When GeCSi₆O₁₆ in P4̄ is calculated with PBEsol, the unit cell volume is 322.3 Å³, the number of atoms in the cell is 24 and the volume per atom is 13.43 Å³.
When Sr2HfSnO6 in P4/mmm is calculated with optB88-vdW, the unit cell volume (10 atoms) is 140.6 Å³.